Q: What does r²SCAN+rVV10 give for the cesium cobalt plutonium selenide CsCoPuSe₃ (Cmcm, #63)?
A: The Co 3d partial density of states at the Fermi level per eV per Co atom is 0.15, the Pu 6d partial density of states at the Fermi level per eV per Pu atom is 0.033, the Pu 5f partial density of states at the Fermi level per eV per Pu atom is 0.52 and the Se 4p partial density of states at the Fermi level per eV per Se atom is 0.026.

Q: What does r²SCAN give for NiAuSn2 (Pmmn)?
A: The Ni 3d partial density of states at the Fermi level per eV per Ni atom is 0.43, the Au 5d partial density of states at the Fermi level per eV per Au atom is 0.095, the Sn 5s partial density of states at the Fermi level per eV per Sn atom is 0.078 and the Sn 5p partial density of states at the Fermi level per eV per Sn atom is 0.42.